r2SCAN + SOC predicts that Li2Ag4P6O18·2H2O (P-1) has a valence-band spin-splitting energy of 0.00 meV, a VB spin-splitting coefficient α of 0.00 eV Å, a spin splitting of the conduction band of 0.00 meV and a conduction-band spin-splitting coefficient α of 0.00 eV Å.
r2SCAN gives P on Si's site next to vanadium (V, which isn't a vacancy) on Si's site in 4H-SiC (P63mc) an ε(2+/+) − E<sub>v</sub> of 0.47 eV and an ε(+/0) − E<sub>v</sub> of 1.31 eV.
r2SCAN+D4 gives Li<sub>3</sub>Se<sub>4</sub> (P-6m2, No. 187) a rigidity modulus of 10 GPa and a modulus of elasticity in tension of 27 GPa.
r2SCAN gives PuRh<sub>2</sub>Au (P4/mmm, No. 123) a CIE L* of 76, an a* value of -2, a CIE b* of -6 and a metric chroma C*<sub>ab</sub> of 6.
r2SCAN+rVV10 gives As2Te2Se (P21/c) (temperature: 300) a κ<sub>L</sub> along the highest-κ direction at 300 K (r2SCAN, BTE) of 1.77 W/mK, an isotopically pure average lattice thermal conductivity at 300 K (r2SCAN, BTE) of 1.07 W/mK, a four-phonon scattering rate of heat-carrying phonons normalized to their total rate at 300 K (Boltzmann equation, r2SCAN functional) of 8.5 %, a phonon mean free path at 50% cumulative lattice thermal conductivity at 300 K (BTE, r2SCAN) of 15.3 nm, a r2SCAN-BTE κ<sub>l</sub> ∥ a at 300 K of 1.71 W/mK and a κ<sub>lat</sub>,b (300 K, BTE, r2SCAN) of 0.38 W/mK.
HSE06 gives W2RhCu (I4/mmm) a lowest zone-centre optic mode frequency (negative when imaginary) of 109.2 cm^-1.
r2SCAN shifted to the HSE06 gap predicts that KMgBe<sub>2</sub>F<sub>8</sub> (P-1, No. 2) has a 589 nm refractive index along an indicatrix axis inclined at 59° to a of 1.37, a refractive index n for 589 nm light polarised at 40° to the c axis of 1.38 and a refractive index n at 38° from [010] (λ = 589 nm) of 1.75.
HSE06 gives CoMnO<sub>4</sub> (C2/c, No. 15) a magnitude of the largest Mn magnetic moment within atomic spheres of 2.65 μB and a magnitude of the largest Co magnetic moment within atomic spheres of 1.02 μB.
vdW-DF3-opt2 predicts that dicesium carbonate (Cs<sub>2</sub>CO<sub>3</sub>) (P2<sub>1</sub>/c, No. 14) has an E<sub>form</sub> of -1.89 eV per atom. When it is measured, the formation enthalpy is -277.4 kcal/mol.
r2SCAN+rVV10 predicts that P-3m1 HfS2(0001) on P63/mmc BN(0001) has an interface separation energy of 0.303 J m⁻², a shortest nearest-neighbor distance across the interface of 3.34 angstrom and an interface dipole of 0.238 eV.
r2SCAN+U gives Sr<sub>2</sub>MnFeO<sub>6</sub> (Fm-3m, No. 225) a magnetic moment at the Mn site of 2.84 μB, a magnetic moment at the Fe site of 3.59 μB and a magnetic moment at the O site of 0.05 μB.
r2SCAN+rVV10 predicts that bismuth oxyselenide (Bi<sub>2</sub>O<sub>2</sub>Se) (C2/c, No. 15) has a vibrational contribution to the free energy at 50 K of 35 meV atom⁻¹, a vibrational contribution to the free energy at 100 K of 29 meV atom⁻¹, a vibrational contribution to the free energy at 200 K of 7 meV atom⁻¹, a vibrational contribution to the free energy at 298 K of -26 meV atom⁻¹, a vibrational contribution to the free energy at 600 K of -167 meV atom⁻¹ and a vibrational contribution to the free energy at 1000 K of -412 meV atom⁻¹.
r2SCAN gives TaW<sub>2</sub>Si<sub>6</sub> (C222, No. 21) a B<sub>0</sub> of 222 GPa.
r2SCAN predicts that Pt<sub>9</sub>ZnIn<sub>2</sub> (P4/mmm, No. 123) has a σ<sub>abs</sub>/V for a small spherical nanoparticle in water at λ = 400–700 nm of 12 μm²/μm³ and a σ<sub>abs</sub>/V for a small spherical nanoparticle in water at λ = 700–1350 nm of 4.7 μm²/μm³.
HSE06 predicts that BiSbTe<sub>2</sub>Se (R3m, No. 160) has a theoretical E<sub>g</sub> of 0.73 eV.
r2SCAN gives Nb3SiN (Cmcm) an imaginary part of the dielectric constant due to interband transitions at 0.5 eV of 76, an imaginary part of the dielectric constant due to interband transitions at 0.75 eV of 54, an imaginary part of the dielectric constant due to interband transitions at 1 eV of 50, an imaginary part of the dielectric constant due to interband transitions at 1.25 eV of 39, an imaginary part of the dielectric constant due to interband transitions at 1.5 eV of 30 and an imaginary part of the dielectric constant due to interband transitions at 2 eV of 23.
r2SCAN+rVV10 gives Cs<sub>5</sub>BaTaP<sub>4</sub> (Cc, No. 9) a number of electrons in occupied 5p states per Cs atom of 5.9, a centre of gravity of the occupied Cs 5p states with respect to the top of the valence band of -9.63 eV, a number of electrons in occupied 5p states per Ba atom of 6.0, a centre of gravity of the occupied Ba 5p states with respect to the top of the valence band of -13.53 eV, a number of electrons in occupied 5d states per Ta atom of 3.8 and a number of electrons in occupied 3p states per P atom of 4.5.
GFN1-xTB (tight binding) predicts that ordered PbS<sub>0.25</sub>Se<sub>0.5</sub>Te<sub>0.25</sub> (C2/m, No. 12) ((001) biaxial strain, ε<sub>∥</sub> = +1.5%, ε<sub>⊥</sub> = 0) has a total energy per atom referenced to zero strain of 9.133 meV atom⁻¹ and an average in-plane stress (tensile positive) of 3.628 GPa.
r2SCAN+rVV10 with HSE06 band edges predicts that antisite Cs on the Cd sublattice in cesium cadmium tribromide (CsCdBr<sub>3</sub>) (P6<sub>3</sub>/mmc, No. 194) (remark: further charges may be stable) has an ε(0/−) − E<sub>v</sub> of 1.33 eV and an E<sub>c</sub> − ε(0/−) of 2.79 eV.
r2SCAN predicts that ScRu<sub>3</sub>Ga<sub>4</sub> (Pmma, No. 51) has a reflectivity (450 nm) of 46 %, a reflectivity (550 nm) of 53 %, a reflectivity (633 nm) of 53 % and a reflectivity (650 nm) of 53 %.
r2SCAN gives Fe<sub>5</sub>CoGa<sub>2</sub> (Pbam, No. 55) a first-stage gravimetric S uptake capacity of 2.7 %.
r2SCAN predicts that ZrPd<sub>15</sub>Sn<sub>4</sub> (P4/mmm, No. 123) has an average QTAIM charge of Zr of 1.83 e, an average QTAIM charge of Pd of -0.35 e and an average QTAIM charge of Sn of 0.86 e.
r2SCAN gives Sr4GdBiO8 (P2/m) a hull distance of 47 meV atom⁻¹, a cohesive energy of the solid of 5.27 eV per atom, a theoretical density of 6.27 g/cm3 and a formation energy E<sub>f</sub> calculated with spin–orbit coupling (SOC) of -2.647 eV per atom.
r2SCAN with HSE06 band edges predicts that S on N's site in β-Si3N4 (P63/m) (site 2c at 1/3 2/3 0.25) has a ZPL for capture of a valence-band hole (initial charge state -1) of 3.77 eV, a lattice reorganization energy λ (h⁺ capture, initial q = -1) of 1.15 eV, an average phonon energy for hole capture in charge state -1 of 72 meV, a classical barrier height E<sub>b</sub> for nonradiative h⁺ capture at q = -1 of 1.50 eV, a PL peak position for radiative hole capture by the -1 charge state of 2.62 eV and an emission FWHM at 300 K for hole capture in charge state -1 of 0.72 eV.
r2SCAN predicts that stannite copper manganese tin selenide (I-42m, No. 121) has a main component V<sub>zz</sub> of the EFG tensor at Cu of -0.71 ×10²¹ V/m², a quadrupole asymmetry parameter for copper of 0.01, an absolute value of eQV_zz/h at the copper nucleus of 3.78 MHz, a highest-frequency Cu NQR line of 1.89 MHz, a main component V<sub>zz</sub> of the EFG tensor at Mn of 0.48 ×10²¹ V/m² and a quadrupole asymmetry parameter for manganese of 0.03.
r2SCAN+rVV10 gives KCuI<sub>2</sub>Br<sub>6</sub> (P-1, No. 2) a V/N of 34.1 Å³/atom.
r2SCAN+U gives Ca2HfMoO6 (P21/c) a B/G of 1.91, a P-wave velocity V<sub>P</sub> of 6.98 km s⁻¹, a transverse elastic wave velocity v<sub>t</sub> of 3.88 km s⁻¹, a mean sound velocity v<sub>m</sub> of 4.32 km s⁻¹, a Debye temperature of 556 K and a κ<sub>min</sub> of 1.5 W/mK.
r2SCAN gives NbMoMn<sub>4</sub> (F-43m, No. 216) a real permittivity ε′ at 633 nm of 3.2 and an imaginary part of the dielectric function at 633 nm of 29.
r2SCAN predicts that the (111) surface plane of Sr<sub>3</sub>Sn<sub>2</sub>O<sub>7</sub> (Cmcm, No. 63) (outermost layer O, subsurface Sr, from the bulk band edges) has a surface electron affinity χ of 2.04 eV.
PBEsol+SOC gives GdNbO4 (P2/c) a net spin moment of 1.16 μB/atom.
r2SCAN gives the (11-20) surface plane of ordered Ga<sub>1.5</sub>Al<sub>0.5</sub>NP (R3m, No. 160) (5.3 Å thick film) an average nearest-neighbor distance of 1.988 angstrom, a slab thickness between the outermost nuclei of 4.335 angstrom and a minimum distance between any two atoms of 1.797 angstrom.
SevenNet-l3i5 (machine-learned potential) predicts that Pt<sub>2</sub>Ge (P6<sub>3</sub>/mmc, No. 194) (with the lattice vectors of Ni<sub>2</sub>Ge) has a lowest zone-centre optic mode frequency (negative when imaginary) of 83.23 cm^-1.